* SrPdIn2 (Cmcm): r2SCAN meta-GGA plasma energy ħω_p 4.4 eV, rms Fermi velocity 0.66 ×10⁶ m/s, logarithmic average phonon frequency ω_log 9.3 meV, Allen–Dynes root-mean-square phonon frequency ω_2 11 meV, λ⟨ω²⟩ 45 meV², median phonon energy weighted by α²F(ω)/ω 9.7 meV
* CaPd2As2 (I4/mmm): r2SCAN meta-GGA plasma energy ħω_p 5.0 eV, rms Fermi velocity 0.71 ×10⁶ m/s, logarithmic average phonon frequency ω_log 8.9 meV, Allen–Dynes root-mean-square phonon frequency ω_2 13 meV, λ⟨ω²⟩ 93 meV², median phonon energy weighted by α²F(ω)/ω 7.2 meV
* Rh6SnSb (Fm-3m): PBEsol with spin–orbit coupling plasma energy ħω_p 3.8 eV, rms Fermi velocity 0.28 ×10⁶ m/s, N_↑(E_F) + N_↓(E_F) 1.07 per eV per atom, λ_e-ph 0.41, λ_tr 0.43, median phonon energy weighted by α_tr²F(ω)/ω 17 meV
* PdTeI (P4_2/mmc): r2SCAN meta-GGA plasma frequency along the a axis 1.1 eV, ħω_p,c 6.7 eV
* Ti3S4 (P63/m): r2SCAN meta-GGA plasma energy ħω_p 1.8 eV, rms Fermi velocity 0.30 ×10⁶ m/s, N_↑(E_F) + N_↓(E_F) 0.27 per eV per atom, λ_e-ph 0.22, λ_tr 0.24, median phonon energy weighted by α_tr²F(ω)/ω 24 meV
* ZrZnGaAl (Pmmm): r2SCAN meta-GGA plasma energy ħω_p 5.7 eV, rms Fermi velocity 0.98 ×10⁶ m/s, N_↑(E_F) + N_↓(E_F) 0.22 per eV per atom, λ_e-ph 0.19, λ_tr 0.22, median phonon energy weighted by α_tr²F(ω)/ω 21 meV
* L12 ZrIr3: r2SCAN meta-GGA plasma energy ħω_p 6.3 eV, rms Fermi velocity 0.64 ×10⁶ m/s, logarithmic average phonon frequency ω_log 17 meV, Allen–Dynes root-mean-square phonon frequency ω_2 18 meV, λ⟨ω²⟩ 99 meV², median phonon energy weighted by α²F(ω)/ω 17 meV
* BaPtSb (P-6m2): PBEsol with spin–orbit coupling plasma energy ħω_p 4.2 eV, rms Fermi velocity 0.50 ×10⁶ m/s, logarithmic average phonon frequency ω_log 7.0 meV, Allen–Dynes root-mean-square phonon frequency ω_2 8.8 meV, λ⟨ω²⟩ 67 meV², median phonon energy weighted by α²F(ω)/ω 6.2 meV